monoclinic Ge2TeS2 (Cc) was studied in r2SCAN+rVV10, where its hole eff. mass (16° from a) equals 0.63 m0, its m_h* (∥ b) equals 1.3 m0 and its hole effective mass at 16° from the normal to the ab plane equals 5.1 m0.
Within DFT-r2SCAN, tetragonal LiAmCl4 (I41/a) is found to have an in-plane (ab) hole effective mass of 4.9 m0 and a hole eff. mass (c direction) of 35 m0.
Within r2SCAN+rVV10, tetragonal BaAuTeF (P4/nmm) is found to have an in-plane (ab) hole effective mass of 0.40 m0.
C14H12BF2NO2 (Cc) was studied in r2SCAN+rVV10, where its hole effective mass at 5 degrees from the crystallographic c direction equals 2.9 m0 and its hole effective mass m_h* at 5° from the (100) normal equals 28 m0.
triclinic C13H12O2S2 (P-1) was studied in r2SCAN+rVV10, where its hole effective mass at 9° from [10−1] equals 2.2 m0, its hole effective mass at 11° from [101] equals 5.4 m0 and its hole effective mass at 9° from the normal to the ac plane equals 20 m0.
monoclinic V2AtBr5 (C2) was studied in r2SCAN+U+rVV10, where its m_h* (∥ b) equals 2.0 m0, its hole effective mass along the a axis equals 4.0 m0 and its hole eff. mass (c direction) equals 14 m0.
orthorhombic LaBSe3 (Pna21) was studied in DFT-r2SCAN, where its m_h* (∥ b) equals 1.1 m0, its hole eff. mass (c direction) equals 1.5 m0 and its hole effective mass along the a axis equals 2.7 m0.
Within r2SCAN+rVV10, monoclinic Rb2Ag2MgBr6 (C2/m) is found to have a m_h* (∥ b) of 0.67 m0, a hole eff. mass (3° from a) of 1.6 m0 and a hole effective mass at 3° from the normal to the ab plane of 16 m0.
CsHgAuS2 (Cmme) was studied in r2SCAN+rVV10, where its m_h* (∥ b) equals 0.67 m0, its hole eff. mass (c direction) equals 0.71 m0 and its hole effective mass along the a axis equals 1.2 m0.
Within DFT-r2SCAN, phenakite-type dilithium molybdate is found to have an in-plane (ab) hole effective mass of 28 m0 and a hole eff. mass (c direction) of 6.1 m0.
trigonal SrCu2Se2 (P-3m1) was studied in DFT-r2SCAN, where its in-plane (ab) hole effective mass equals 0.50 m0 and its hole eff. mass (c direction) equals 1.2 m0.
monoclinic Rb4Au2BrCl (P2/m) was studied in r2SCAN+rVV10, where its m_h* (∥ b) equals 2.5 m0 and its hole effective mass along the a axis equals 2.7 m0.